First-principles data

1. AuGa on Ga2AsSb(110): r2SCAN interfacial energy γ 0.59 J/m^2
2. YH2 on GaN(10-10): r2SCAN interfacial energy γ 0.63 J/m^2
3. HfH2 in contact with Ge(110): r2SCAN interfacial energy γ 1.02 J/m^2
4. ErZn12 in contact with AlN(0001): r2SCAN interfacial energy γ 1.87 J/m^2
5. WB2 in contact with InAlP2(001): r2SCAN interfacial energy γ 1.76 J/m^2
6. Pt on AlP(110): r2SCAN interfacial energy γ -1.46 J/m^2
7. VPd2 on AlP(001): r2SCAN interfacial energy γ 0.29 J/m^2
8. ZrNi3 in contact with AlN(0001): r2SCAN interfacial energy γ 1.94 J/m^2
9. Cu on AlAs(110): r2SCAN interfacial energy γ 1.19 J/m^2
10. Ru2B3 on 3C-SiC(110): r2SCAN interfacial energy γ 2.48 J/m^2
11. Mo2N on O-terminated diamond(001): r2SCAN interfacial energy γ -1.65 J/m^2
12. Ga in contact with AlSb(001): r2SCAN interfacial energy γ 0.37 J/m^2
13. CoSi2 on ZnS(110): r2SCAN interfacial energy γ 1.61 J/m^2
14. Ti2Ga in contact with 4H-SiC(0001): r2SCAN interfacial energy γ 1.40 J/m^2
15. Pt5Ga3 on GaN(0001): r2SCAN interfacial energy γ 1.09 J/m^2
16. CoSi on Si(001), with segregated Hf: r2SCAN interfacial energy γ 1.22 J/m^2